| compound | symmetry | system | theory | remark | result |
|---|---|---|---|---|---|
| Hf₃Cu₄Si₄ | Immm, No. 71 | - | DFT-r2SCAN | - | colour CIELAB (L*) 76; colour CIELAB (a*) -1; colour CIELAB (b*) -3; colour CIELAB (C*) 3 |
| CdGeAsP | Cc, No. 9 | holes | HSE06+SOC | - | highest power factor over relaxation time (with a coefficient of at least 100 microvolt per K, 300 K) 5.4 ×10¹⁰ W/(m K² s); highest power factor over relaxation time (with a coefficient of at least 100 microvolt per K, 600 K) 29 ×10¹⁰ W/(m K² s) |
| MgZn₂Se₃ | Imm2, No. 44 | - | DFT-r2SCAN | - | bulk modulus 59 GPa |
| MgZn2Ga3 | R-3m | - | DFT-r2SCAN | - | permittivity at 633 nm (ε1) -37; permittivity at 633 nm (ε2) 24 |
| CuAu(101)/C-terminated W₂C(110) (ζ-Fe2N structure) | - | - | r²SCAN+rVV10 | - | work of separation 2.48 J/m²; work of adhesion (at most twice the metal's surface energy) 2.48 J/m²; contact angle 40 degrees; spacing 1.85 Å |
| Sc6C2OS3 | C2/m | - | DFT-r2SCAN | - | wavelength (dip in reflectance) 710 nm; reflectance (dip in reflectance) 14 % |
| Ag₂AuSiSe₄ | I-42m, No. 121 | - | r²SCAN+rVV10 | - | states at the Fermi level per eV per atom of its element (Ag 4d) 0.44; states at the Fermi level per eV per atom of its element (Au 5d) 0.90; states at the Fermi level per eV per atom of its element (Si 3p) 0.053; states at the Fermi level per eV per atom of its element (Se 4p) 1.13 |
| glassy Ta₂O₅-SiO₂ (42.9 mol% Ta₂O₅, balance SiO₂) | - | - | r²SCAN+rVV10 | a learned potential made the glass | density 5.460 g/cm³; Young's modulus 85.711 GPa; mean coordination of the cations 4.889; mean bond length 1.834 Å; formation energy -2.990 eV/atom |